- Y2O3 (space group R-3c): DFT-PBE unit cell volume (hexagonal axes) 440.2 Å³, number of atoms in the cell 30
- BaMg2Sb2 (space group P-3m1): PET-OMat-S (machine-learned potential) cell volume (5 atoms) 165.7 Å³
- Cs2Na2HfTe4 (space group C222): DFT-PBEsol volume of the conventional unit cell 760.1 Å³, number of formula units Z 2, volume per atom 42.23 Å³
- TiCuAu4 (space group Pmmm): DFT (r2SCAN) unit-cell volume (Z = 1) 98.16 Å³, volume per atom 16.36 Å³